With r²SCAN, we obtain for Y3Cu4Ga4 (space group Immm) a unit-cell volume (Z = 2) of 393.3 Å³.
Calculations on Ta2SrSb2O11 (space group Cm, no. 8) with PET-MAD-S 1.6 (machine-learned potential) yield a volume of the unit cell of 492.6 Å³ and a number of formula units Z of 2.
With GGA-PBE, we obtain for L10 NiFe (space group P4/mmm) a conventional cell volume (Z = 1) of 22.87 Å³.
With GGA-PBEsol, we obtain for SnZn2GeP4 (space group I-4, no. 82) a volume of the unit cell of 335.8 Å³ and a number of atoms in the cell of 16.
With LDA, we obtain for VHfSe4 (space group P2/m, no. 10) a unit cell volume of 122.4 Å³, a number of formula units Z of 1 and a volume per atom of 20.40 Å³.
Calculations on InRuMg (space group Amm2, no. 38) with r2SCAN+D3(BJ) yield a cell volume (12 atoms) of 200.6 Å³ and a volume per atom of 16.72 Å³.
Calculations on SnPbSeTe (space group P21/m, no. 11) with r2SCAN+rVV10+SOC yield a unit cell volume (8 atoms) of 241.3 Å³.
With r²SCAN, we obtain for Zr3O4 (space group I4/mmm, no. 139) a unit-cell volume of 173.3 Å³ and a number of formula units Z of 2.